Computed values

* VTaO5 in Pnma: r2SCAN magnetic moment 0.00 μB per formula unit
* Ce2ICl5 in Pm: r²SCAN+U net magnetic moment 2.0 μB/formula unit
* MoO3 (molybdenum(VI) oxide) in P-62m: r²SCAN+U total magnetic moment per formula unit 0.00 μB
* ReLa2O5 in I4/m: PBE total magnetic moment per formula unit 0.00 μB
* Al2NiRh4Cr in P4/mmm: r2SCAN (remark: another spin order may be lower) net moment 5.11 μB/formula unit
* Au2Mg in I4/mmm: r2SCAN magnetic moment per formula unit 0.00 μB
* BiSnHg2Cs3 in P21/m: r2SCAN net magnetic moment 0.00 μB per formula unit
* Sm2C2Te in C2/c: HSE06 (remark: 4f moments left out) total spin moment per formula unit 0.00 μB
* K2NiF6 (potassium hexafluoronickelate) in Fm-3m: r²SCAN+U magnetic moment 0.00 μB per formula unit
* FeRh2Pd in R-3m: r2SCAN magnetic moment per formula unit 4.26 μB
* Mn3NaO6 in C2/m: LDA+U net moment 10.0 μB/formula unit
* PaCs3O4 in Pmm2: r2SCAN net magnetic moment 0.00 μB per formula unit